DFT results

With DFT-LDA, we obtain for ScGe2 (Cmcm) (ε = +3.6% along [001], all other strain components zero) (remark: without LO-TO splitting) a highest-frequency Γ mode without LO–TO splitting of 265 cm⁻¹.
Calculations on Li2CdSn (F-43m) with r2SCAN with spin–orbit coupling (remark: The undoped crystal's own electrons and holes change the coefficient by 10 μV/K or more up to 10²⁰ per cm³ at 300 K, up to 10²⁰ at 600 K and up to 10²⁰ at 900 K, and the second set's often at heavier doping and lower temperature too. Those values hang on the overlap, and on giving electrons and holes the same relaxation time. r2SCAN can close a real gap. HSE06 gives these bands no gap) yield a σ/τ (undoped, 300 K) of 17 ×10¹⁸ per Ω m s, a σ/τ (undoped, 600 K) of 24 ×10¹⁸ per Ω m s and a σ/τ (undoped, 900 K) of 34 ×10¹⁸ per Ω m s.
Calculations on La3BiO4Se3 (Amm2) with r²SCAN yield a strongest infrared line wavenumber of 256 cm⁻¹, a maximum IR mode intensity of 2697 km/mol, a ΣI_IR of 9465 km/mol and a wavenumber of the highest-lying longitudinal polar phonon of 499 cm⁻¹.
Calculations on Au3Ag8 (C2/m) with GGA-PBEsol yield an E_f of 0.0 eV atom⁻¹.